Simulation summary

1. GaAlN2 (Pmc21): DFT-HSE06 cell volume 86.86 Å³, number of formula units Z 2, volume per atom 10.86 Å³
2. CdMn2ZnSe4 (No. 6): DFT-PBE (remark: not the ground state) volume of the unit cell 209.5 Å³, number of formula units Z 1, volume per atom 26.19 Å³
3. TiCo5S6 (No. 162): DFT-PBEsol unit cell volume (Z = 1) 149.4 Å³, volume per atom 12.45 Å³
4. LaRh6Ge4 (No. 187): DFT-r2SCAN unit cell volume 173.1 Å³, number of atoms in the cell 11
5. ZrNb3WN5 (No. 44): PET-OMat-S (machine-learned potential) volume of the unit cell 222.3 Å³, number of atoms in the cell 20, volume per atom 11.11 Å³
6. AgCuSb2S4 (C2/c): r2SCAN+D4 unit cell volume (Z = 4) 721.6 Å³, volume per atom 22.55 Å³
7. BaCuBi (P63/mmc): DFT-PBE cell volume V (6 atoms) 188.8 Å³
8. Sn3S5Se (P3m1): r2SCAN+D3(BJ) unit cell volume (9 atoms) 205.7 Å³
9. SrFe2O6 (P63/mcm): N12 (remark: not the ground state) conventional cell volume (Z = 2) 219.9 Å³
10. K2TeCl4I2 (No. 87): DFT-PBEsol unit cell volume 604.9 Å³, number of formula units Z 2, volume per atom 33.61 Å³
11. stannite Cu2CdSnS4 (I-42m): MS-PBEl unit cell volume (16 atoms) 345.7 Å³
12. MoMnFe4 (No. 216): DFT-r2SCAN unit cell volume (24 atoms) 306.7 Å³